First-principles data

1. Ti2CoIrAs2 (Pm): DFT (r2SCAN) formation energy from the elements -0.9 eV atom⁻¹
2. Zr2ZnAl (I4/mmm): DFT (r2SCAN) formation energy from the elements -0.4 eV atom⁻¹
3. CsPdAu3C6N6 (P312): DFT (r2SCAN) (remark: doubtful) formation energy from the elements 0.3 eV atom⁻¹
4. ZnBeTe2 (Pna21): r2SCAN+rVV10 formation energy from the elements -0.5 eV atom⁻¹